Computed values

Calculations on the (010) surface of Rh6Zn5B (Immm) (8.9 Å film) with HISS yield a work function of 4.11 eV.

Calculations on an a-La0.5Ta0.5O1.71N0.19/4H-SiC stack with DFT-r2SCAN (remark: a learned potential made the glass) yield an insulator density of 6.93 g/cm³ and an insulator's optical permittivity of 4.23.

Calculations on half-Heusler AlGeLi with DFT-r2SCAN yield a mean phonon frequency (Li) of 332 cm-1, a mean phonon frequency (Al) of 264 cm-1 and a mean phonon frequency (Ge) of 167 cm-1.

With DFT-r2SCAN, we obtain for intermetallic Fe2Ni3Al (Cmmm, #65) a volume of 11.5 Å³ per atom.